DFT results

[r2SCAN meta-GGA] strontium scandium aluminum oxide Sr₃ScAl₂O₈ (space group C2/c): magnetic moment per atom = 0.1 μ_B/atom
[r2SCAN+U] cobalt chromium hafnium fluoride CoCr₈Hf₇F₄₈ (space group P-1) (remark: the magnetic order is undecided): magnetic moment per atom = 0.5 μ_B/atom
[r2SCAN+rVV10] rubidium potassium silver bromide RbK₂AgBr₅ (space group Cmc2₁): magnetic moment per atom = 0.0 μ_B/atom
[r2SCAN meta-GGA] Sc2CrZr3N6 (space group P2/m): magnetic moment per atom = 0.0 μ_B/atom
[r2SCAN+U] rubidium potassium uranium chloride RbK₂UCl₆ (space group R3): magnetic moment per atom = 0.3 μ_B/atom
[optB88-vdW] TaRuCoAl intermetallic (space group F-43m): magnetic moment per atom = 0.2 μ_B/atom
[r2SCANh] Pb₈Ti₁₅TcO₃₉N (space group Cm): magnetic moment per atom = 0.0 μ_B/atom
[r2SCAN+rVV10] francium sodium europium iodide Fr₂NaEuI₆ (space group Fm-3m): magnetic moment per atom = 0.6 μ_B/atom